{"formula": "CoTiP", "sg": "F-43m", "xc": "DFT-LDA", "unit-cell volume [Å³]": 153.4, "number of atoms in the cell": 12, "volume per atom [Å³]": 12.78}
{"formula": "CdTa2O6", "sg": "C2/m", "xc": "optB88-vdW", "unit cell volume (18 atoms) [Å³]": 242.3}